Calculated properties

Calculations on tetragonal YbBi2O4I (#123) with DFT-r2SCAN yield a mean Bader charge on ytterbium atoms of 2.20 e, a mean Bader charge on bismuth atoms of 1.83 e, a mean Bader charge on oxygen atoms of -1.30 e and a mean Bader charge on iodine atoms of -0.65 e.
Calculations on orthorhombic Li2AcPO (#63) with r²SCAN+SOC yield a valence-band spin-splitting energy of 0.00 meV, a spin-splitting coefficient α_VB of 0.00 eV Å, a SOC-induced conduction-band spin splitting of 0.00 meV and a CB spin-splitting coefficient α of 0.00 eV Å.
Calculations on cubic Ca6Sn2NH (#225) with DFT-r2SCAN yield a mean Bader charge on calcium atoms of 1.33 e, a mean Bader charge on tin atoms of -2.56 e, a mean Bader charge on nitrogen atoms of -2.02 e and a mean Bader charge on hydrogen atoms of -0.85 e.
Calculations on Y8NiZn2 (C2/m) with DFT-r2SCAN yield a cell volume per atom of 26.6 Å3/atom.
With r²SCAN+rVV10, we obtain for monoclinic Ca2InSbP (#11) a centroid of the occupied Sb 5p PDOS (E_F = 0) of -2.68 eV, a per-atom electron population of the occupied P(3p) states of 4.6 and a centroid of the occupied P 3p PDOS (E_F = 0) of -2.92 eV.
Calculations on Co2PdZn2 (P41212) with DFT-r2SCAN yield a computed electronic band gap of 0.00 eV.
With HSE06+SOC, we obtain for mobile electrons in pyrite-type SiAs2 (#205) a 600 K Seebeck coefficient when doped to 1e+18 carriers per cubic centimeter of 11 uV/K, a 600 K Seebeck coefficient when doped to 1e+19 carriers per cubic centimeter of 11 uV/K, a 600 K Seebeck coefficient when doped to 1e+20 carriers per cubic centimeter of 11 uV/K and a 600 K Seebeck coefficient when doped to 1e+21 carriers per cubic centimeter of 3 uV/K.
Calculations on monoclinic Ba8PtAgAu2 (#10) with DFT-r2SCAN yield a free-carrier plasma frequency of 1.98 eV, an rms Fermi velocity ⟨v_F²⟩^(1/2) of 3.02 ×10⁵ m/s, a product of resistivity and mean free path of 41.8 ×10⁻¹⁶ Ω m², a lowest free-carrier plasma energy of 1.76 eV, an ω_p,max of 2.16 eV and a best-axis ρλ of 34.8 ×10⁻¹⁶ Ω m².
Calculations on the (101) surface of LaAu2Si2 (I4/mmm) (ending in La over Au) with DFT-r2SCAN yield a work function of 2.15 eV.
Calculations on HfTiWN3 (I4mm) with DFT-HSE06 (remark: doubtful) yield a D(E) averaged from about 0.2 eV below to about 0.2 eV above E_F of 0.207 states/eV per atom.
With DFT-r2SCAN, we obtain for trigonal Nb3Co4Ga2 (#164) an absorption cross section per unit volume of a small sphere in water from 400 to 700 nm of 7.4 μm²/μm³ and an absorption cross section per unit volume of a small sphere in water from 700 to 1350 nm of 3.1 μm²/μm³.
Calculations on tetragonal K3ZnH5 (#140) with DFT-r2SCAN yield an rms displacement of K along c at 298 K of 0.156 angstrom, an rms thermal displacement of K atoms normal to the c axis at 298 K of 0.163 angstrom, an rms displacement of Zn along c at 298 K of 0.120 angstrom, an rms thermal displacement of Zn atoms normal to the c axis at 298 K of 0.140 angstrom, an rms displacement of H along c at 298 K of 0.217 angstrom and an rms thermal displacement of H atoms normal to the c axis at 298 K of 0.225 angstrom.
Calculations on tetragonal MgInSn (#107) with DFT-r2SCAN yield a width of the hyperbolic region of 0.00 eV and a mean interband ε″ (800–2500 nm) of 70.
Calculations on monoclinic MnPt6Al5 (#12) with DFT-r2SCAN yield an elastic shear modulus of 58.7 GPa, a Young's modulus (Y) of 160 GPa, a Poisson's ratio of 0.36, a density ρ of 13 g/cm^3, an incompressibility K of 195 GPa and a universal anisotropy index (5G_V/G_R + K_V/K_R − 6) of 2.7.
Calculations on hexagonal AgCuGa2O4 (#187) with r²SCAN+SOC (remark: The undoped crystal's own electrons and holes change the coefficient by 10 μV/K or more up to 10¹⁹ per cm³ at 600 K and up to 10²⁰ at 900 K, and the second set's often at heavier doping and lower temperature too. Those values, of which some even have their sign reversed, hang on the gap, and on giving electrons and holes the same relaxation time. r2SCAN usually makes a gap too narrow. HSE06 gives these bands a gap of 1.64 eV) yield a S_a (undoped, 600 K) of -186 uV/K, a S_a (undoped, 900 K) of -99 uV/K, an undoped c-axis Seebeck coefficient at 600 K of -526 uV/K and an undoped c-axis Seebeck coefficient at 900 K of -368 uV/K.
Calculations on triclinic C11H10Cl2CuIN2S2 (#2) with r²SCAN+rVV10 yield an elastic tensor component C45 of 1.8 GPa, an elastic tensor component C46 of -3.7 GPa and an elastic tensor component C56 of -0.4 GPa.